Calculated properties

## ordered ScSe0.25S0.75 (Pm-3m)
r²SCAN results
E_above_hull: 62 meV atom⁻¹
atomization energy per atom: 5.45 eV atom⁻¹
D(EF): 0.54 per eV per atom
bare electronic specific heat coefficient γ: 2.56 mJ/(mol K²)
volumetric mass density: 4.01 g/cm^3

## GaMgBa (P4/nmm)
r²SCAN results
E_above_hull: 0.0 meV atom⁻¹
atomization energy per atom: 2.57 eV atom⁻¹
D(EF): 0.69 per eV per atom
bare electronic specific heat coefficient γ: 4.89 mJ/(mol K²)
volumetric mass density: 4.18 g/cm^3

## GaRu6Ti5 (Immm)
r²SCAN results
E_above_hull: 0.0 meV atom⁻¹
atomization energy per atom: 6.14 eV atom⁻¹
D(EF): 0.24 per eV per atom
bare electronic specific heat coefficient γ: 6.8 mJ/(mol K²)
volumetric mass density: 8.90 g/cm^3

## amorphous Si55Ge19Nb15Ga11 oxide
r2SCAN+rVV10 results
remark: a learned potential made the glass
S_vib at T = 300 K: 2.02 k_B per atom
phonon zero-point energy: 91.3 meV atom⁻¹

## CaCuMg30O32 (P4/mmm)
r²SCAN results
constant-volume heat capacity at 50 K: 32 J/(mol K)
constant-volume heat capacity at 100 K: 275 J/(mol K)
constant-volume heat capacity at 200 K: 870 J/(mol K)
constant-volume heat capacity at 298 K: 1184 J/(mol K)
constant-volume heat capacity at 600 K: 1478 J/(mol K)
constant-volume heat capacity at 1000 K: 1549 J/(mol K)

## Ni5Co7 (Pmm2)
r²SCAN results
E_above_hull: 36 meV atom⁻¹
atomization energy per atom: 4.68 eV atom⁻¹
D(EF): 0.97 per eV per atom
bare electronic specific heat coefficient γ: 27.5 mJ/(mol K²)
volumetric mass density: 9.19 g/cm^3

## Ni2ZrSn (Fm-3m)
PBEsol with spin–orbit coupling results
superconducting gap Δ: 0.41 meV
relative width of the superconducting gap distribution: 51 %
London penetration length: 66 nm
superconducting coherence length: 120 nm
renormalized Sommerfeld coefficient γ0(1 + λep): 8.4 mJ/(K² mol of formula units)
D(EF) including both spins: 0.51 per eV per atom
observed: Sommerfeld coefficient 8.36 mJ/(mol K²) (Heusler)

## AlGa2BAs4 (P-42m)
GGA-PBEsol results
lowest q = 0 optical phonon frequency ν_opt (minus sign if imaginary): 79.02 cm^-1
mean linear thermal expansivity at 300 K: 5.240 ppm/°C
mode-averaged Grüneisen parameter at T = 300 K: 0.716
heat capacity Cp at 300 K: 175.76 J/(mol K)
298.15 K entropy: 223.52 J/(mol K)

## GaMgBaGe2 (I-4m2)
r²SCAN results
E_above_hull: 50 meV atom⁻¹
atomization energy per atom: 3.34 eV atom⁻¹
D(EF): 0.40 per eV per atom
bare electronic specific heat coefficient γ: 4.65 mJ/(mol K²)
volumetric mass density: 5.23 g/cm^3

## Zn11ScSi (C2/m)
r²SCAN results
E_above_hull: 79 meV atom⁻¹
atomization energy per atom: 2.00 eV atom⁻¹
D(EF): 0.23 per eV per atom
bare electronic specific heat coefficient γ: 7.2 mJ/(mol K²)
volumetric mass density: 6.85 g/cm^3

## TaPt3 (Pmmn)
r²SCAN results
E_above_hull: 0.0 meV atom⁻¹
atomization energy per atom: 7.01 eV atom⁻¹
D(EF): 0.50 per eV per atom
bare electronic specific heat coefficient γ: 4.68 mJ/(mol K²)
volumetric mass density: 20.4 g/cm^3
ΔEf with SOC: -0.746 eV atom⁻¹

## TmRbS2 (R-3m)
r2SCAN+rVV10 results
constant-volume heat capacity at 50 K: 33.2 J/(mol K)
constant-volume heat capacity at 100 K: 64.0 J/(mol K)
constant-volume heat capacity at 200 K: 87.2 J/(mol K)
constant-volume heat capacity at 298 K: 93.6 J/(mol K)
constant-volume heat capacity at 600 K: 98.4 J/(mol K)
constant-volume heat capacity at 1000 K: 99.2 J/(mol K)